First-principles data

According to DFT-LDA, Pt2NiCuAl2 (R3m) ([1-100]–[11-20] shear strain: +6.75%) has a near-Fermi-level density of states (DOS, window half-width ≈ 0.2 eV) of 0.505 states/eV per atom.
According to r²SCAN, Ca2Rh5InAs2 (P4/mbm) has a 3d-projected local density of states at the Fermi level per eV per calcium atom of 0.089, a 4d-projected local density of states at the Fermi level per eV per rhodium atom of 0.35, a 5s-projected local density of states at the Fermi level per eV per indium atom of 0.033, a 5p-projected local density of states at the Fermi level per eV per indium atom of 0.21, a 4s-projected local density of states at the Fermi level per eV per arsenic atom of 0.063 and a 4p-projected local density of states at the Fermi level per eV per arsenic atom of 0.19.
At the GGA-PBEsol level, Sr3Cu2In4 (C2/m) shows a formation energy of -0.32 eV atom⁻¹.
According to r²SCAN+SOC, Mn2CSb (P63/mmc) has a near-Fermi-level density of states (DOS, window half-width ≈ 0.2 eV) of 0.468 states/eV per atom, a largest local magnetic moment (spin contribution) of 2.818 μ_B and a largest orbital moment magnitude on any atom of 0.018 μ_B.